{"formula": "Mg3Ag3Ga8", "sg": "Immm", "xc": "isotropic Eliashberg theory in r2SCAN", "Tc obtained from the isotropic Eliashberg equations with the r²SCAN functional [K]": 0.2}
{"formula": "HfNb2C3", "sg": "P-3m1", "xc": "isotropic Eliashberg theory in r2SCAN", "Tc obtained from the isotropic Eliashberg equations with the r²SCAN functional [K]": 7.1}